r²SCAN+rVV10 with HSE06 band edges gives Fm-3m nickel oxide (100) with a Pm-3m nickel monoaluminide (110) overlayer (remark: this method failed a lab check: a barrier's change between two metals on one substrate) an n-type Schottky barrier height of 2.54 eV and a p-type Schottky barrier height of 2.08 eV.
r²SCAN+rVV10 with HSE06 band edges gives 1L-phosphorene in contact with Ti3C2Cl2 (remark: this method failed a lab check: a barrier's change between two contacts, against spectra) an n-type Schottky barrier height of 0.703 eV and a p-type Schottky barrier height of 0.814 eV.
r²SCAN+rVV10 with HSE06 band edges predicts that P63/mmc Ta4AlC3(0001) on Immm Sr2PdO3(001) (remark: this method failed a lab check: a barrier's change between two metals on one substrate) has an n-type Schottky barrier height of 0.65 eV and a p-type Schottky barrier height of 1.38 eV.
r²SCAN+rVV10 with HSE06 band edges predicts that R-3m Ca2PI(10-14) with a Pm-3m HoHg(110) overlayer (remark: this method failed a lab check: a barrier's change between two metals on one substrate; 4f levels left out) has an n-type Schottky barrier height of 0.46 eV and a p-type Schottky barrier height of 1.86 eV.
r²SCAN+rVV10 with HSE06 band edges gives Fm-3m LaMg3(110) on Fm-3m BaF2(110) (remark: this method failed a lab check: a barrier's change between two metals on one substrate) an n-type Schottky barrier height of 1.38 eV and a p-type Schottky barrier height of 7.45 eV.
r²SCAN+rVV10 with HSE06 band edges predicts that P21/m hafnium trisulfide (001) with an Im-3m iron(110) overlayer (remark: this method failed a lab check: a barrier's change between two metals on one substrate) has an n-type Schottky barrier height of 0.13 eV and a p-type Schottky barrier height of 1.81 eV.
r²SCAN+rVV10 with HSE06 band edges predicts that P21/c zirconia(110) with a C2/m Pt3Si(110) overlayer (remark: this method failed a lab check: a barrier's change between two metals on one substrate) has an n-type Schottky barrier height of 1.97 eV and a p-type Schottky barrier height of 3.24 eV.
r²SCAN+rVV10 with HSE06 band edges gives R3m barium titanate (11-20) with a Pm-3m LaMg(110) overlayer (remark: this method failed a lab check: a barrier's change between two metals on one substrate) an n-type Schottky barrier height of 0.24 eV and a p-type Schottky barrier height of 3.43 eV.
r²SCAN with HSE06 band edges predicts that the germanium(110)/ytterbium interface has an n-type Schottky barrier height of 0.51 eV and a p-type Schottky barrier height of 0.15 eV.
r²SCAN+rVV10 with HSE06 band edges predicts that I41/amd Mo2N(101) on R-3m Ba2NF(10-14) (remark: this method failed a lab check: a barrier's change between two metals on one substrate) has an n-type Schottky barrier height of 0.241 eV and a p-type Schottky barrier height of 1.60 eV.
r²SCAN+rVV10 with HSE06 band edges gives I41/amd titanium dioxide (112) with a Fm-3m platinum(100) overlayer (remark: this method failed a lab check: a barrier's change between two metals on one substrate) an n-type Schottky barrier height of 0.872 eV and a p-type Schottky barrier height of 2.72 eV. In experiments on Pt on TiO2, the Schottky barrier for electrons is 1.5 eV (single crystal, (110) face, in UHV, ideality factor 1, I-V).
r²SCAN with HSE06 band edges predicts that the germanium(110)/rhodium silicide interface has an n-type Schottky barrier height of 0.66 eV and a p-type Schottky barrier height of -0.01 eV.